| Compound | Space group | Method | Remark | Result |
|---|---|---|---|---|
| RuWO5 | Pm | PBE | - | cell volume V (Z = 1) 92.31 Å³; volume per atom 13.19 Å³ |
| ZrN | P63/mmc | PBEsol | - | cell volume V 47.20 Å³; number of formula units Z 2 |
| CsTlTeSe2 | C2/m | MACE-MPA-0+D3(BJ) (machine-learned potential) | - | cell volume V 731.8 Å³; number of formula units Z 4 |
| CSi9 | I-4 | PBE | - | cell volume V 358.0 Å³; number of atoms in the cell 20; volume per atom 17.90 Å³ |
| CaFeO2 | P4/mmm | WC | - | cell volume V 45.85 Å³; number of formula units Z 1; volume per atom 11.46 Å³ |
| HfTa2Mo3C6 | P4/mmm | PBEsol | - | cell volume V (Z = 1) 128.6 Å³ |
| β-Sn | I41/amd | PBEsol | - | cell volume V (4 atoms) 107.4 Å³ |
| BaTiO3 | Amm2 | PET-MAD-S 1.6 (machine-learned potential) | - | cell volume V 130.1 Å³; number of atoms in the cell 10 |
| Pd3Ag2Bi | Cmmm | OFR2 | - | cell volume V (12 atoms) 203.5 Å³ |
| Eu2ZnGe2OS6 | P-421m | B3LYP | - | cell volume V 577.2 Å³; number of atoms in the cell 24 |
| L21 Cu2ZnAl | Fm-3m | PET-OMat-S (machine-learned potential) | - | cell volume V 208.0 Å³; number of formula units Z 4 |
| MnCoPtGa | F-43m | PET-OMat-S (machine-learned potential) | - | cell volume V 216.5 Å³; number of formula units Z 4 |
| SrCaSe4 | Cmmm | SevenNet-l3i5 (machine-learned potential) | - | cell volume V 344.3 Å³; number of formula units Z 2 |
| MoPt2 | Immm | r2SCAN+rVV10 | - | cell volume V (Z = 2) 89.82 Å³; volume per atom 14.97 Å³ |
| LaSn | P21/m | MACE-MPA-0 (machine-learned potential) | - | cell volume V (4 atoms) 128.7 Å³ |
| TaRe2MoP4 | P3m1 | r²SCAN | - | cell volume V (Z = 1) 116.5 Å³ |
| CoNi3Pt4 | P4/mmm | r²SCAN | - | cell volume V 105.6 Å³; number of formula units Z 1; volume per atom 13.20 Å³ |
| CaAg2SiSe2S2 | C2 | PBEsol | - | cell volume V 349.8 Å³; number of atoms in the cell 16; volume per atom 21.86 Å³ |
| Ba6In2OF | Fm-3m | r2SCAN+rVV10 | - | cell volume V (Z = 4) 1329 Å³ |
| In2AgSn2 | P3m1 | PET-OMat-S (machine-learned potential) | doubtful: it relaxed to a cell whose proportions differ from the given one's by over 8% | cell volume V 138.9 Å³; number of formula units Z 1; volume per atom 27.77 Å³ |
| Rb5PF2 | P4/mmm | PET-MAD-S 1.6+D3(BJ) (machine-learned potential) | - | cell volume V 271.7 Å³; number of atoms in the cell 8; volume per atom 33.96 Å³ |
| LiZn3S3Cl | Pmn21 | r2SCAN+rVV10 | - | cell volume V 313.8 Å³; number of atoms in the cell 16 |
| SnGeS3 | P21/c | r2SCAN+rVV10 | - | cell volume V (Z = 4) 490.2 Å³ |
| Sc2NbAs3 | I4/mmm | PET-OMat-S (machine-learned potential) | - | cell volume V (Z = 2) 236.6 Å³ |
| Ge2C3 | R3m | GFN1-xTB (tight binding) | - | cell volume V (hexagonal axes) 345.8 Å³; number of atoms in the cell 30 |
| chalcopyrite AgAlSe2 | - | r2SCANh | - | cell volume V (Z = 4) 393.1 Å³; volume per atom 24.57 Å³ |
| TiNiGe | Pnma | PET-MAD-S 1.6 (machine-learned potential) | - | cell volume V (12 atoms) 165.1 Å³ |
| RhSb3 | Im-3 | BLYP | - | cell volume V 878.1 Å³; number of formula units Z 8 |
| HfZr5Se6 | P-62m | TM | - | cell volume V 266.6 Å³; number of formula units Z 1 |
| Hg3UCl6 | C2/c | r2SCAN+rVV10 | - | cell volume V (Z = 4) 1237 Å³ |
| MgCu2-type ErAl2 | - | MACE-MPA-0 (machine-learned potential) | - | cell volume V 481.0 Å³; number of atoms in the cell 24 |
| ordered Ba0.8Ca0.2O | I4/m | rigid-ion Morse (force field) | - | cell volume V (20 atoms) 385.5 Å³ |